At the DFT-PBEsol level, ReGa2 (space group P6_3/mmc) shows a unit cell volume of 94.80 Å³ and a number of atoms in the cell of 6.
At the DFT (r2SCAN) level, Rb2Mg2AsBi (space group P4mm) shows a unit cell volume of 193.2 Å³, a number of atoms in the cell of 6 and a volume per atom of 32.20 Å³.
According to DFT-PBE, YLuSc2O6 (space group P-6m2) has a unit cell volume of 269.9 Å³ and a number of formula units Z of 2.
According to SG4, TaNbAg (space group P4/nmm) has a unit cell volume of 103.6 Å³, a number of atoms in the cell of 6 and a volume per atom of 17.27 Å³.
According to r2SCAN+D3(BJ)-ATM+SOC, In5Al3P4Sb4 (space group R3m) has a unit cell volume (hexagonal axes) of 1334 Å³ and a number of atoms in the cell of 48.
At the DFT (r2SCAN) level, Ta5Ru (space group Cmmm) shows a unit cell volume of 205.2 Å³ and a number of formula units Z of 2.
At the DFT-PBE level, tantalum(V) oxide (space group Pmmn) shows a unit cell volume of 198.0 Å³ and a number of formula units Z of 2.
According to DFT (r2SCAN), L11 PdAg (space group R-3m) has a unit cell volume (hexagonal axes) of 95.70 Å³, a number of atoms in the cell of 6 and a volume per atom of 15.95 Å³.
At the EAM (force field) level, CsCl-type PtAl shows a unit cell volume (Z = 1) of 30.84 Å³.
According to PET-MAD-S 1.6 (machine-learned potential), Ag3Pd5 (space group Imm2) has a unit cell volume of 252.3 Å³, a number of formula units Z of 2 and a volume per atom of 15.77 Å³.
According to Tersoff (force field), silicon dioxide (space group Cc) has a unit cell volume (Z = 8) of 379.3 Å³ and a volume per atom of 15.81 Å³.
At the DFT-PBE level, BaCu2S2 (space group I4/mmm) shows a unit cell volume of 193.6 Å³ and a number of atoms in the cell of 10.
At the r2SCAN+rVV10 level, C14H15NO5 (space group P-1) shows a unit cell volume (Z = 2) of 619.5 Å³.
At the PET-OMAD-S (machine-learned potential) level, Ga3Ni2 (space group P-3m1) shows a unit cell volume of 67.63 Å³ and a number of atoms in the cell of 5.
At the DFT (r2SCAN) level, barium aluminum tantalate (space group Fm-3m) shows a unit cell volume of 506.8 Å³, a number of atoms in the cell of 40 and a volume per atom of 12.67 Å³.
At the DFT-PBE level, KYSTe (space group R3m) shows a unit cell volume (hexagonal axes, Z = 3) of 369.3 Å³.